Computed values

Calculations on Ca(HSeO3)2·H2O (P-1) with r²SCAN+rVV10 yield a unit cell volume (28 atoms) of 318.4 Å³ and a volume per atom of 11.37 Å³.
Calculations on Mg3Ir2Ag (P4/mmm) with SevenNet-l3i5 (machine-learned potential) yield a volume of the conventional unit cell (Z = 1) of 95.08 Å³ and a volume per atom of 15.85 Å³.